rhombohedral CuCNSe (#160)
functional: PBEsol
heat capacity at constant pressure (300 K): 81.36 J/(mol K)
entropy at 298.15 K: 115.96 J/(mol K)
directionally averaged long-wavelength refractive index: 2.240
birefringence (n_e − n_o): 0.441

monoclinic Y6C2O2N (#12)
functional: r²SCAN
ΔE_hull: 15 meV/atom
E_coh: 6.36 eV/atom
DOS at E_F: 0.21 per eV per atom
unenhanced Sommerfeld coefficient γ: 5.5 mJ/(mol K²)
D_calc: 5.45 g cm⁻³

orthorhombic FeRuAl4 (#65)
functional: PET-OMAD-S (machine-learned potential)
directionally averaged linear coefficient of thermal expansion (CTE) at room temperature: 9.889 10⁻⁶/K
Grüneisen constant γ at room temperature: 1.702
heat capacity at constant pressure (300 K): 131.28 J/(mol K)
entropy at 298.15 K: 132.48 J/(mol K)

tetragonal CoRuRh2 (#123)
functional: r²SCAN
ΔE_hull: 67 meV/atom
E_coh: 5.43 eV/atom
DOS at E_F: 0.88 per eV per atom
unenhanced Sommerfeld coefficient γ: 8.28 mJ/(mol K²)
D_calc: 11.56 g cm⁻³

Zr2Ni3Al (P63/mmc)
functional: r²SCAN
ΔE_hull: 57 meV/atom
E_coh: 5.34 eV/atom
DOS at E_F: 0.77 per eV per atom
unenhanced Sommerfeld coefficient γ: 10.86 mJ/(mol K²)
D_calc: 7.36 g cm⁻³

Co3Al2Si (P4/mmm), (110) surface, 5.9 Å film
functional: PBEsol+DMFT
Sommerfeld parameter γ: 12.216 mJ/(mol K²)

tetragonal NbCuSi (#139)
functional: r²SCAN
ΔE_hull: 20 meV/atom
E_coh: 5.50 eV/atom
DOS at E_F: 0.20 per eV per atom
unenhanced Sommerfeld coefficient γ: 1.41 mJ/(mol K²)
D_calc: 7.32 g cm⁻³

Sr2Rh3PtGe4 (P-4m2)
functional: r²SCAN
ΔE_hull: 98 meV/atom
E_coh: 4.87 eV/atom
DOS at E_F: 0.69 per eV per atom
unenhanced Sommerfeld coefficient γ: 16.3 mJ/(mol K²)
D_calc: 8.52 g cm⁻³
formation energy E_f calculated with spin–orbit coupling (SOC): -0.748 eV/atom